1. K4ZnAs2 (R-3m), As on Zn's site: r²SCAN+rVV10 with HSE06 band edges emission bandwidth at room temperature for electron capture by a center of charge +1 0.36 eV
2. Cd2SeTe (P3m1): DFT-HSE06 wavenumber of the lowest-lying optical phonon at the Brillouin zone centre (negative if imaginary) 33.13 cm-1
3. hexagonal BaIn2As2 (P63/mmc): r²SCAN+rVV10 occupied As 4s band center relative to the Fermi level -11.00 eV, occupation n_4p per As atom 4.1, occupied As 4p band center relative to the Fermi level -2.90 eV
4. orthorhombic Sr2ZnSi3 (Fmmm): DFT-r2SCAN ε″ (interband, 3 eV) 14, ε″ (interband, 5 eV) 8.4
5. La3RuTe2 (I4/mmm): r²SCAN+rVV10 incompressibility 53 GPa
6. CaMg2Bi2 (P-3m1), holes: r²SCAN + spin-orbit coupling (remark: The undoped crystal's own electrons and holes change the coefficient by 10 μV/K or more up to 10¹⁸ per cm³ at 600 K and up to 10¹⁹ at 900 K, and the second set's often at heavier doping and lower temperature too. Those values hang on the gap, and on giving electrons and holes the same relaxation time. r2SCAN usually makes a gap too narrow. HSE06 gives these bands a gap of 0.51 eV) maximum power factor divided by relaxation time at room temperature 3.2 ×10¹⁰ W/(m K² s), maximum power factor divided by relaxation time at 600 K 9.9 ×10¹⁰ W/(m K² s), maximum power factor divided by relaxation time at 900 K 18 ×10¹⁰ W/(m K² s)
7. monolayer ZrSe2 on W(111): r²SCAN+rVV10 Wad (unrelaxed) 2.201 J m⁻², interlayer spacing at the contact 1.856 Å, contact work function 4.202 eV, shift of the vacuum level caused by the 2D overlayer 0.884 eV
8. KH3Se2O6 (Pbcn): r²SCAN+rVV10 shortest H–O distance 1.01 Å, shortest Se–O distance 1.67 Å, shortest K–O distance 2.69 Å